DFT results

According to r2SCAN+rVV10, K3Sc(PO4)2 in P-3, no. 147 has a volume of the conventional unit cell (Z = 3) of 575.4 Å³. At the GGA-PBEsol level, PbGe in I-4m2 shows a volume of the unit cell (4 atoms) of 99.76 Å³. According to r2SCAN+rVV10, In3Al2BiSb4 in R3m, no. 160 has a cell volume V (hexagonal axes) of 987.9 Å³ and a number of formula units Z of 3. At the r²SCAN level, La4ScMg3 in P4/mmm, no. 123 shows a volume of the conventional unit cell (8 atoms) of 252.0 Å³ and a volume per atom of 31.50 Å³. According to r²SCAN, Y3Al2B3O12 in Ia-3d, no. 230 has a unit cell volume (Z = 8) of 1482 Å³. According to SevenNet-l3i5+D3(BJ) (machine-learned potential), CdGa4P4Se in Cm, no. 8 has a unit cell volume of 431.4 Å³ and a number of atoms in the cell of 20. According to MACE-MPA-0 (machine-learned potential), Ni2MoWSi8 in C222, no. 21 (remark: doubtful: it relaxed to a cell whose proportions differ from the given one's by over 8%) has a volume of the conventional unit cell (24 atoms) of 315.7 Å³. According to GGA-PBEsol, Ta2I in C2/m, no. 12 has a volume of the conventional unit cell of 122.6 Å³, a number of atoms in the cell of 6 and a volume per atom of 20.43 Å³.